Calculated properties

AlB2-type ZrB2 was studied in a learned potential, quasi-harmonic to first order, on a structure that the potential relaxed and DFT didn't, where its orientationally averaged coefficient of linear thermal expansion α at 300 K from a machine-learned interatomic potential equals 4.8 10⁻⁶/K, its mean linear thermal expansion coefficient from 300 to 1000 K predicted by a machine-learning potential equals 6.5 10⁻⁶/K, its mean Grüneisen constant at 300 K using a machine-learned force field equals 1.36, its MLIP-predicted isochoric thermal pressure coefficient at 300 K equals 3.54 MPa/K, its a-axis CTE at 300 K (MLIP) equals 4.4 10⁻⁶/K and its MLIP-predicted axial thermal expansion coefficient αb at 300 K equals 4.4 10⁻⁶/K. Experimentally, it has a linear thermal expansion coefficient of 5.9 10⁻⁶/K (AlB2 type (C32), ceramic) and a linear thermal expansion coefficient of 6.8 10⁻⁶/K (hexagonal, in the basal plane, 298 to 1273 K).

Tm2Cd5Zn2 [C2/m] was studied in a learned potential, quasi-harmonic to first order, on a structure that the potential relaxed and DFT didn't, where its orientationally averaged coefficient of linear thermal expansion α at 300 K from a machine-learned interatomic potential equals 19.7 10⁻⁶/K, its mean Grüneisen constant at 300 K using a machine-learned force field equals 2.05 and its MLIP-predicted isochoric thermal pressure coefficient at 300 K equals 4.02 MPa/K.

Zr3Ti2Ir3H [P6_3/mcm] was studied in a learned potential, quasi-harmonic to first order, on a structure that the potential relaxed and DFT didn't, where its orientationally averaged coefficient of linear thermal expansion α at 300 K from a machine-learned interatomic potential equals 8.2 10⁻⁶/K, its mean linear thermal expansion coefficient from 300 to 1000 K predicted by a machine-learning potential equals 9.0 10⁻⁶/K, its mean Grüneisen constant at 300 K using a machine-learned force field equals 1.93, its MLIP-predicted isochoric thermal pressure coefficient at 300 K equals 4.49 MPa/K, its a-axis CTE at 300 K (MLIP) equals 9.2 10⁻⁶/K and its MLIP-predicted axial thermal expansion coefficient αb at 300 K equals 9.2 10⁻⁶/K.

Within a learned potential, quasi-harmonic to first order, on a structure that the potential relaxed and DFT didn't, DyRhBi [Pnma] is found to have an orientationally averaged coefficient of linear thermal expansion α at 300 K from a machine-learned interatomic potential of 12.0 10⁻⁶/K, a mean linear thermal expansion coefficient from 300 to 1000 K predicted by a machine-learning potential of 12.2 10⁻⁶/K, a mean Grüneisen constant at 300 K using a machine-learned force field of 2.05, a MLIP-predicted isochoric thermal pressure coefficient at 300 K of 3.79 MPa/K, an a-axis CTE at 300 K (MLIP) of 15.3 10⁻⁶/K and a MLIP-predicted axial thermal expansion coefficient αb at 300 K of 5.9 10⁻⁶/K.

Within a learned potential, quasi-harmonic to first order, on a structure that the potential relaxed and DFT didn't, SmSnGe [Cmcm] is found to have an orientationally averaged coefficient of linear thermal expansion α at 300 K from a machine-learned interatomic potential of 13.4 10⁻⁶/K, a mean linear thermal expansion coefficient from 300 to 1000 K predicted by a machine-learning potential of 13.7 10⁻⁶/K, a mean Grüneisen constant at 300 K using a machine-learned force field of 1.55, a MLIP-predicted isochoric thermal pressure coefficient at 300 K of 2.57 MPa/K, an a-axis CTE at 300 K (MLIP) of 12.1 10⁻⁶/K and a MLIP-predicted axial thermal expansion coefficient αb at 300 K of 15.9 10⁻⁶/K.

BaHfB2O6 [R-3] was studied in PET-MAD, quasi-harmonic to first order, on a structure that the potential relaxed and DFT didn't, where its orientationally averaged coefficient of linear thermal expansion α at 300 K from a machine-learned interatomic potential equals 10.2 10⁻⁶/K, its mean Grüneisen constant at 300 K using a machine-learned force field equals 1.21, its MLIP-predicted isochoric thermal pressure coefficient at 300 K equals 2.54 MPa/K, its a-axis CTE at 300 K (MLIP) equals 2.6 10⁻⁶/K, its MLIP-predicted axial thermal expansion coefficient αb at 300 K equals 2.6 10⁻⁶/K and its MLIP-predicted c-axis CTE at 300 K equals 25.3 10⁻⁶/K.

Within PET-OMAD, quasi-harmonic to first order (on a structure that the potential relaxed and DFT didn't), CaPdZn [P-62m] is found to have an orientationally averaged coefficient of linear thermal expansion α at 300 K from a machine-learned interatomic potential of 16.4 10⁻⁶/K, an a-axis CTE at 300 K (MLIP) of 15.3 10⁻⁶/K, a MLIP-predicted axial thermal expansion coefficient αb at 300 K of 15.3 10⁻⁶/K and a MLIP-predicted c-axis CTE at 300 K of 18.8 10⁻⁶/K.

Within a learned potential, quasi-harmonic to first order, on a structure that the potential relaxed and DFT didn't, LuNiCd2 [Cmcm] is found to have an orientationally averaged coefficient of linear thermal expansion α at 300 K from a machine-learned interatomic potential of 15.2 10⁻⁶/K, a mean Grüneisen constant at 300 K using a machine-learned force field of 1.84, a MLIP-predicted isochoric thermal pressure coefficient at 300 K of 3.86 MPa/K, an a-axis CTE at 300 K (MLIP) of 7.1 10⁻⁶/K, a MLIP-predicted axial thermal expansion coefficient αb at 300 K of 17.5 10⁻⁶/K and a MLIP-predicted c-axis CTE at 300 K of 20.9 10⁻⁶/K.

Within a learned potential, quasi-harmonic to first order, on a structure that the potential relaxed and DFT didn't, cubic Laves phase LuCo2 is found to have an orientationally averaged coefficient of linear thermal expansion α at 300 K from a machine-learned interatomic potential of 12.0 10⁻⁶/K, a mean linear thermal expansion coefficient from 300 to 1000 K predicted by a machine-learning potential of 12.5 10⁻⁶/K, a mean Grüneisen constant at 300 K using a machine-learned force field of 1.61, a MLIP-predicted isochoric thermal pressure coefficient at 300 K of 4.28 MPa/K, an a-axis CTE at 300 K (MLIP) of 12.0 10⁻⁶/K and a MLIP-predicted axial thermal expansion coefficient αb at 300 K of 12.0 10⁻⁶/K.

Within a learned potential, quasi-harmonic to first order, on a structure that the potential relaxed and DFT didn't, BaMg2Sb2 [P-3m1] is found to have an orientationally averaged coefficient of linear thermal expansion α at 300 K from a machine-learned interatomic potential of 11.6 10⁻⁶/K, a mean linear thermal expansion coefficient from 300 to 1000 K predicted by a machine-learning potential of 12.0 10⁻⁶/K, a mean Grüneisen constant at 300 K using a machine-learned force field of 1.17, a MLIP-predicted isochoric thermal pressure coefficient at 300 K of 1.45 MPa/K, an a-axis CTE at 300 K (MLIP) of 10.6 10⁻⁶/K and a MLIP-predicted axial thermal expansion coefficient αb at 300 K of 10.6 10⁻⁶/K.

Within a learned potential, quasi-harmonic to first order, on a structure that the potential relaxed and DFT didn't, GdNi2B6 [Immm] is found to have an orientationally averaged coefficient of linear thermal expansion α at 300 K from a machine-learned interatomic potential of 8.2 10⁻⁶/K, a mean linear thermal expansion coefficient from 300 to 1000 K predicted by a machine-learning potential of 10.2 10⁻⁶/K, a mean Grüneisen constant at 300 K using a machine-learned force field of 1.67, a MLIP-predicted isochoric thermal pressure coefficient at 300 K of 5.17 MPa/K, an a-axis CTE at 300 K (MLIP) of 9.6 10⁻⁶/K and a MLIP-predicted axial thermal expansion coefficient αb at 300 K of 4.0 10⁻⁶/K.

Within PET-OMAD, quasi-harmonic to first order (on a structure that the potential relaxed and DFT didn't), NaPd3TlSe2 [R-3m] is found to have an orientationally averaged coefficient of linear thermal expansion α at 300 K from a machine-learned interatomic potential of 29.1 10⁻⁶/K, an a-axis CTE at 300 K (MLIP) of 11.1 10⁻⁶/K, a MLIP-predicted axial thermal expansion coefficient αb at 300 K of 11.1 10⁻⁶/K and a MLIP-predicted c-axis CTE at 300 K of 65.0 10⁻⁶/K.

Cs6GaBi3 [P21/m] was studied in PET-OMAD, quasi-harmonic to first order, on a structure that the potential relaxed and DFT didn't, where its orientationally averaged coefficient of linear thermal expansion α at 300 K from a machine-learned interatomic potential equals 45.7 10⁻⁶/K, its mean Grüneisen constant at 300 K using a machine-learned force field equals 1.51 and its MLIP-predicted isochoric thermal pressure coefficient at 300 K equals 1.37 MPa/K.

Within a learned potential, quasi-harmonic to first order, on a structure that the potential relaxed and DFT didn't, γ-LiFeO2 is found to have an orientationally averaged coefficient of linear thermal expansion α at 300 K from a machine-learned interatomic potential of 14.6 10⁻⁶/K, a mean Grüneisen constant at 300 K using a machine-learned force field of 1.57, a MLIP-predicted isochoric thermal pressure coefficient at 300 K of 5.64 MPa/K, an a-axis CTE at 300 K (MLIP) of 6.4 10⁻⁶/K, a MLIP-predicted axial thermal expansion coefficient αb at 300 K of 6.4 10⁻⁶/K and a MLIP-predicted c-axis CTE at 300 K of 31.0 10⁻⁶/K.

Within a learned potential, quasi-harmonic to first order, on a structure that the potential relaxed and DFT didn't, ScReC2 [P6_3/mmc] is found to have an orientationally averaged coefficient of linear thermal expansion α at 300 K from a machine-learned interatomic potential of 4.4 10⁻⁶/K, a mean linear thermal expansion coefficient from 300 to 1000 K predicted by a machine-learning potential of 5.7 10⁻⁶/K, a mean Grüneisen constant at 300 K using a machine-learned force field of 1.43, a MLIP-predicted isochoric thermal pressure coefficient at 300 K of 3.78 MPa/K, an a-axis CTE at 300 K (MLIP) of 4.2 10⁻⁶/K and a MLIP-predicted axial thermal expansion coefficient αb at 300 K of 4.2 10⁻⁶/K.

BaMg2Ge2O7 [Cmcm] was studied in a learned potential, quasi-harmonic to first order, on a structure that the potential relaxed and DFT didn't, where its orientationally averaged coefficient of linear thermal expansion α at 300 K from a machine-learned interatomic potential equals 1.1 10⁻⁶/K, its mean Grüneisen constant at 300 K using a machine-learned force field equals 0.14, its MLIP-predicted isochoric thermal pressure coefficient at 300 K equals 0.28 MPa/K, its a-axis CTE at 300 K (MLIP) equals 7.9 10⁻⁶/K, its MLIP-predicted axial thermal expansion coefficient αb at 300 K equals -19.4 10⁻⁶/K and its MLIP-predicted c-axis CTE at 300 K equals 14.9 10⁻⁶/K.

Within a learned potential, quasi-harmonic to first order, on a structure that the potential relaxed and DFT didn't, HoCoPd6 [Fm-3m] is found to have an orientationally averaged coefficient of linear thermal expansion α at 300 K from a machine-learned interatomic potential of 12.6 10⁻⁶/K, a mean linear thermal expansion coefficient from 300 to 1000 K predicted by a machine-learning potential of 12.9 10⁻⁶/K, a mean Grüneisen constant at 300 K using a machine-learned force field of 2.29, a MLIP-predicted isochoric thermal pressure coefficient at 300 K of 5.93 MPa/K, an a-axis CTE at 300 K (MLIP) of 12.6 10⁻⁶/K and a MLIP-predicted axial thermal expansion coefficient αb at 300 K of 12.6 10⁻⁶/K.

Within PET-MAD, quasi-harmonic to first order (on a structure that the potential relaxed and DFT didn't), GeTa4O12 [I-4] is found to have an orientationally averaged coefficient of linear thermal expansion α at 300 K from a machine-learned interatomic potential of 2.2 10⁻⁶/K, a mean linear thermal expansion coefficient from 300 to 1000 K predicted by a machine-learning potential of 3.2 10⁻⁶/K, a mean Grüneisen constant at 300 K using a machine-learned force field of 0.38, an a-axis CTE at 300 K (MLIP) of 4.0 10⁻⁶/K, a MLIP-predicted axial thermal expansion coefficient αb at 300 K of 4.0 10⁻⁶/K and a MLIP-predicted c-axis CTE at 300 K of -1.5 10⁻⁶/K.

Within a learned potential, quasi-harmonic to first order, on a structure that the potential relaxed and DFT didn't, InMo3Te3 [P63/m] is found to have an orientationally averaged coefficient of linear thermal expansion α at 300 K from a machine-learned interatomic potential of 21.5 10⁻⁶/K, a mean Grüneisen constant at 300 K using a machine-learned force field of 1.54, a MLIP-predicted isochoric thermal pressure coefficient at 300 K of 2.46 MPa/K, an a-axis CTE at 300 K (MLIP) of 29.2 10⁻⁶/K, a MLIP-predicted axial thermal expansion coefficient αb at 300 K of 29.2 10⁻⁶/K and a MLIP-predicted c-axis CTE at 300 K of 6.1 10⁻⁶/K.

Within PET-OMAD, quasi-harmonic to first order (on a structure that the potential relaxed and DFT didn't), LiPd2Si2 [I4/mmm] is found to have an orientationally averaged coefficient of linear thermal expansion α at 300 K from a machine-learned interatomic potential of 14.6 10⁻⁶/K, an a-axis CTE at 300 K (MLIP) of 57.4 10⁻⁶/K, a MLIP-predicted axial thermal expansion coefficient αb at 300 K of 57.4 10⁻⁶/K and a MLIP-predicted c-axis CTE at 300 K of -71.1 10⁻⁶/K.

Within a learned potential, quasi-harmonic to first order, on a structure that the potential relaxed and DFT didn't, Ta5Ga3 [I4/mcm] is found to have an orientationally averaged coefficient of linear thermal expansion α at 300 K from a machine-learned interatomic potential of 7.6 10⁻⁶/K, a mean linear thermal expansion coefficient from 300 to 1000 K predicted by a machine-learning potential of 7.8 10⁻⁶/K, a mean Grüneisen constant at 300 K using a machine-learned force field of 1.79, a MLIP-predicted isochoric thermal pressure coefficient at 300 K of 4.24 MPa/K, an a-axis CTE at 300 K (MLIP) of 6.1 10⁻⁶/K and a MLIP-predicted axial thermal expansion coefficient αb at 300 K of 6.1 10⁻⁶/K.

Within PET-OMat, quasi-harmonic to first order, on a structure that the potential relaxed and DFT didn't, CeTcFeB6 [Imm2] is found to have an orientationally averaged coefficient of linear thermal expansion α at 300 K from a machine-learned interatomic potential of 4.8 10⁻⁶/K, a mean linear thermal expansion coefficient from 300 to 1000 K predicted by a machine-learning potential of 6.6 10⁻⁶/K, a mean Grüneisen constant at 300 K using a machine-learned force field of 1.17, a MLIP-predicted isochoric thermal pressure coefficient at 300 K of 3.43 MPa/K, an a-axis CTE at 300 K (MLIP) of -0.9 10⁻⁶/K and a MLIP-predicted axial thermal expansion coefficient αb at 300 K of 10.2 10⁻⁶/K.

Within PET-OMat, quasi-harmonic to first order (on a structure that the potential relaxed and DFT didn't), NdRe2B2 [Fddd] is found to have an orientationally averaged coefficient of linear thermal expansion α at 300 K from a machine-learned interatomic potential of 5.4 10⁻⁶/K, an a-axis CTE at 300 K (MLIP) of -30.7 10⁻⁶/K, a MLIP-predicted axial thermal expansion coefficient αb at 300 K of 0.0 10⁻⁶/K and a MLIP-predicted c-axis CTE at 300 K of 47.0 10⁻⁶/K.

Within a learned potential, quasi-harmonic to first order, on a structure that the potential relaxed and DFT didn't, LuBe2B6 [Immm] is found to have an orientationally averaged coefficient of linear thermal expansion α at 300 K from a machine-learned interatomic potential of 7.6 10⁻⁶/K, a mean linear thermal expansion coefficient from 300 to 1000 K predicted by a machine-learning potential of 10.1 10⁻⁶/K, a mean Grüneisen constant at 300 K using a machine-learned force field of 1.28, a MLIP-predicted isochoric thermal pressure coefficient at 300 K of 3.91 MPa/K, an a-axis CTE at 300 K (MLIP) of 7.0 10⁻⁶/K and a MLIP-predicted axial thermal expansion coefficient αb at 300 K of 13.5 10⁻⁶/K.

Li3Cu2SbO6 [C2/c] was studied in a learned potential, quasi-harmonic to first order, on a structure that the potential relaxed and DFT didn't, where its orientationally averaged coefficient of linear thermal expansion α at 300 K from a machine-learned interatomic potential equals 16.9 10⁻⁶/K, its mean linear thermal expansion coefficient from 300 to 1000 K predicted by a machine-learning potential equals 18.9 10⁻⁶/K, its mean Grüneisen constant at 300 K using a machine-learned force field equals 1.40 and its MLIP-predicted isochoric thermal pressure coefficient at 300 K equals 4.69 MPa/K.

Within PET-OMat, quasi-harmonic to first order (on a structure that the potential relaxed and DFT didn't), CrAsO4 [P-421m] is found to have an orientationally averaged coefficient of linear thermal expansion α at 300 K from a machine-learned interatomic potential of 7.3 10⁻⁶/K, a mean linear thermal expansion coefficient from 300 to 1000 K predicted by a machine-learning potential of 9.2 10⁻⁶/K, an a-axis CTE at 300 K (MLIP) of 10.0 10⁻⁶/K, a MLIP-predicted axial thermal expansion coefficient αb at 300 K of 10.0 10⁻⁶/K and a MLIP-predicted c-axis CTE at 300 K of 1.7 10⁻⁶/K.

Within a learned potential, quasi-harmonic to first order, on a structure that the potential relaxed and DFT didn't, Na2CdO2 [Pna21] is found to have an orientationally averaged coefficient of linear thermal expansion α at 300 K from a machine-learned interatomic potential of 23.5 10⁻⁶/K, a mean Grüneisen constant at 300 K using a machine-learned force field of 1.49, a MLIP-predicted isochoric thermal pressure coefficient at 300 K of 3.79 MPa/K, an a-axis CTE at 300 K (MLIP) of 38.8 10⁻⁶/K, a MLIP-predicted axial thermal expansion coefficient αb at 300 K of 37.5 10⁻⁶/K and a MLIP-predicted c-axis CTE at 300 K of -5.8 10⁻⁶/K.

Y4Sb3 [I-43d] was studied in a learned potential, quasi-harmonic to first order, on a structure that the potential relaxed and DFT didn't, where its orientationally averaged coefficient of linear thermal expansion α at 300 K from a machine-learned interatomic potential equals 11.2 10⁻⁶/K, its mean linear thermal expansion coefficient from 300 to 1000 K predicted by a machine-learning potential equals 11.5 10⁻⁶/K, its mean Grüneisen constant at 300 K using a machine-learned force field equals 1.68, its MLIP-predicted isochoric thermal pressure coefficient at 300 K equals 2.50 MPa/K, its a-axis CTE at 300 K (MLIP) equals 11.2 10⁻⁶/K and its MLIP-predicted axial thermal expansion coefficient αb at 300 K equals 11.2 10⁻⁶/K.

Within a learned potential, quasi-harmonic to first order, on a structure that the potential relaxed and DFT didn't, Au2Al [Pnma] is found to have an orientationally averaged coefficient of linear thermal expansion α at 300 K from a machine-learned interatomic potential of 14.4 10⁻⁶/K, a mean Grüneisen constant at 300 K using a machine-learned force field of 2.60, a MLIP-predicted isochoric thermal pressure coefficient at 300 K of 6.44 MPa/K, an a-axis CTE at 300 K (MLIP) of 13.7 10⁻⁶/K, a MLIP-predicted axial thermal expansion coefficient αb at 300 K of 18.7 10⁻⁶/K and a MLIP-predicted c-axis CTE at 300 K of 10.9 10⁻⁶/K.

Within a learned potential, quasi-harmonic to first order, on a structure that the potential relaxed and DFT didn't, DyPtGa [Pnma] is found to have an orientationally averaged coefficient of linear thermal expansion α at 300 K from a machine-learned interatomic potential of 10.6 10⁻⁶/K, a mean linear thermal expansion coefficient from 300 to 1000 K predicted by a machine-learning potential of 10.9 10⁻⁶/K, a mean Grüneisen constant at 300 K using a machine-learned force field of 1.87, a MLIP-predicted isochoric thermal pressure coefficient at 300 K of 3.93 MPa/K, an a-axis CTE at 300 K (MLIP) of 16.3 10⁻⁶/K and a MLIP-predicted axial thermal expansion coefficient αb at 300 K of 6.2 10⁻⁶/K.